hybrid DFT (HSE06) predicts that Ca3Mg2Cu2As4 [P-3m1] has a calculated min. direct gap of 1.46 eV and a calculated electronic band gap Eg with SOC included of 0.88 eV.
hybrid DFT (HSE06) gives KFeP2O7 [P21/c] a calculated min. direct gap of 4.06 eV.
hybrid DFT (HSE06) predicts that monoclinic Rb3Sr2USe6 [C2/m] has a calculated min. direct gap of 2.33 eV.
r2SCAN+U gives FeHf(SO4)3 [Cc] a calculated min. direct gap of 3.20 eV and a calculated electronic band gap Eg with SOC included of 3.14 eV.
hybrid DFT (HSE06) predicts that C12H8Cl5NO [P-1] has a calculated min. direct gap of 4.28 eV and a calculated electronic band gap Eg with SOC included of 4.17 eV.
hybrid DFT (HSE06) predicts that tetragonal ZnBeO2 [I-42d] has a calculated min. direct gap of 4.62 eV and a calculated electronic band gap Eg with SOC included of 4.62 eV.
hybrid DFT (HSE06) gives orthorhombic Er3CrS6 [Pnnm] (remark: 4f levels left out) a calculated min. direct gap of 1.28 eV.
hybrid DFT (HSE06) gives tetragonal CeYS2F2 [P4mm] a calculated min. direct gap of 1.81 eV.
r2SCAN+U gives CsNiTiOF5 [Imma] a calculated min. direct gap of 3.62 eV.
hybrid DFT (HSE06) predicts that monoclinic MgZn2Se3 [Cc] has a calculated min. direct gap of 2.73 eV, a mass density of 4.48 g/cm3 and a decomposition energy (negative if stable) of 11 meV atom⁻¹.
DFT (r2SCAN) gives Cs2KTlPb2(CO3)2AtF3 [P-6m2] a calculated min. direct gap of 3.01 eV.
hybrid DFT (HSE06) gives orthorhombic CuAlZrS4 [Imma] a calculated min. direct gap of 0.87 eV, a calculated electronic band gap Eg with SOC included of 0.86 eV and a calculated smallest direct gap including spin–orbit coupling (SOC) of 0.86 eV.
GW (G0W0 from r2SCAN) predicts that monoclinic Zr3O3N2 [Cm] has a calculated min. direct gap of 4.40 eV, a spectral weight of the quasiparticle peak at the VBM of 0.77, a QP weight at the CBM of 0.80, a calculated electronic band gap Eg with SOC included of 4.15 eV and a calculated smallest direct gap including spin–orbit coupling (SOC) of 4.40 eV.
hybrid DFT (HSE06) gives monoclinic Rb2BeI4 [P21/m] a calculated min. direct gap of 4.86 eV and a calculated electronic band gap Eg with SOC included of 4.60 eV.
hybrid DFT (HSE06) predicts that trigonal RbTmSnI6 [P312] (remark: 4f levels left out) has a calculated min. direct gap of 3.58 eV, a calculated electronic band gap Eg with SOC included of 3.30 eV and a calculated smallest direct gap including spin–orbit coupling (SOC) of 3.30 eV.
hybrid DFT (HSE06) predicts that AgTeF5 [C2/c] has a calculated min. direct gap of 2.41 eV, a calculated electronic band gap Eg with SOC included of 2.31 eV and a calculated smallest direct gap including spin–orbit coupling (SOC) of 2.31 eV.
r2SCAN+rVV10 gives rhombohedral Li2SnBr6 [R-3] a calculated min. direct gap of 2.49 eV and a calculated electronic band gap Eg with SOC included of 2.38 eV.
hybrid DFT (HSE06) gives trigonal BaBiTaO6 [P-31c] a calculated min. direct gap of 3.00 eV, a calculated electronic band gap Eg with SOC included of 2.99 eV and a calculated smallest direct gap including spin–orbit coupling (SOC) of 3.02 eV.
DFT (r2SCAN) gives cubic Tl2YNpO6 [Fm-3m] a calculated min. direct gap of 0.34 eV and a calculated electronic band gap Eg with SOC included of 0.20 eV.
hybrid DFT (HSE06) predicts that monoclinic Na2NpPuN4 [P2/m] has a calculated min. direct gap of 1.39 eV.
DFT (r2SCAN) predicts that tetragonal PbZrO4 [I41/a] has a calculated min. direct gap of 2.05 eV and a calculated electronic band gap Eg with SOC included of 2.07 eV.
hybrid DFT (HSE06) predicts that orthorhombic Cs2CdZn5O7 [Pmn21] has a calculated min. direct gap of 2.34 eV and a calculated electronic band gap Eg with SOC included of 2.33 eV.
r2SCAN+U gives triclinic Li5Ni2(PO4)3 [P-1] a calculated min. direct gap of 4.37 eV.
hybrid DFT (HSE06) predicts that monoclinic Rb3Nd2BiSe6 [C2/m] (remark: 4f levels left out) has a calculated min. direct gap of 3.38 eV.